Simulation summary

formula, symmetry, method, bulk elastic modulus [GPa]
V5CoSi2, P-4m2, GGA-PBEsol, 220
CdPSb, Pna2₁, r²SCAN+rVV10, 49
BaIn₂LaZn₂, P3̄m1, HSE06, 40
CuO₆SbSc₂, R3, r²SCAN, 143
ordered AlSb₀.₅As₀.₅, P4̄m2, r²SCAN+rVV10, 66
MoPd, Pmma, GGA-PBEsol, 259
Au₃Sr₂Zn₂, Cmcm, r²SCAN, 63
MgRu₄Sn₃, I4/mmm, r²SCAN, 184